crystal & space group & case & method & remark & result \\
\hline
orthorhombic SnZrSe$_3$S & Pmn2$_1$, no. 31 & - & r2SCAN+rVV10 & - & occupation n_3p per S atom 4.6; normalized first moment of the occupied S 3p projected density of states about the VBM -2.38 eV \\
tetragonal Zn$_4$Cu$_8$Sc & I4/mmm, no. 139 & - & r²SCAN & - & occupation n_3d per Sc atom 1.9; occupied Sc 3d band center relative to the Fermi level -2.05 eV; occupation n_3d per Cu atom 9.8; occupied Cu 3d band center relative to the Fermi level -3.15 eV; occupation n_3d per Zn atom 10; occupied Zn 3d band center relative to the Fermi level -7.74 eV \\
orthorhombic GeSe$_2$ & Ibam, no. 72 & - & r2SCAN + SOC & The undoped crystal's own electrons and holes change the coefficient by 10 μV/K or more up to 10¹⁸ per cm³ at 900 K, and the second set's often at heavier doping and lower temperature too. Those values hang on the gap, and on giving electrons and holes the same relaxation time. r2SCAN usually makes a gap too narrow. HSE06 gives these bands a gap of 1.71 eV & undoped Seebeck coefficient at 600 K -491 μV K⁻¹; undoped Seebeck coefficient at 900 K -377 μV K⁻¹ \\
hexagonal CoAgO$_2$ & P6$_3$/mmc, no. 194 & missing cobalt atom (v$_{Co}$) & r2SCAN with HSE06 band edges & - & no. of unpaired e⁻ (charge +1) 0.00; no. of unpaired e⁻ (charge 0) 3; no. of unpaired e⁻ (charge -1) 2; no. of unpaired e⁻ (charge -2) 1; no. of unpaired e⁻ (charge -3) 0.00 \\